Crystal, Space group, Functional, Result
SrPd6Sb4, P-6m2, r²SCAN, interband ε_2 at 3 eV 9.2; interband ε_2 at 5 eV 7.1
ordered W0.75Mo0.25, Fm-3m, r²SCAN, interband ε_2 at 3 eV 22; interband ε_2 at 5 eV 24
dinickel boride, P-1, r²SCAN, interband ε_2 at 3 eV 13; interband ε_2 at 5 eV 7.0
HgPu2O2, I4/mmm, r²SCAN, interband ε_2 at 0.5 eV 36; interband ε_2 at 0.75 eV 28; interband ε_2 at 1 eV 23; interband ε_2 at 1.25 eV 20; interband ε_2 at 1.5 eV 14; interband ε_2 at 2 eV 6.8
Y2Au3Ga5, P-4m2, r²SCAN, interband ε_2 at 0.5 eV 53; interband ε_2 at 0.75 eV 38; interband ε_2 at 1 eV 19; interband ε_2 at 1.25 eV 18; interband ε_2 at 1.5 eV 19; interband ε_2 at 2 eV 22
LaMg2Cu9, P63/mmc, r²SCAN, interband ε_2 at 3 eV 9.4; interband ε_2 at 5 eV 5.9
Ni2IrZnB, P4/mmm, r²SCAN, interband ε_2 at 0.5 eV 50; interband ε_2 at 0.75 eV 48; interband ε_2 at 1 eV 50; interband ε_2 at 1.25 eV 39; interband ε_2 at 1.5 eV 38; interband ε_2 at 2 eV 21
Hf2CuIn, P4/mmm, r²SCAN, interband ε_2 at 3 eV 13; interband ε_2 at 5 eV 8.9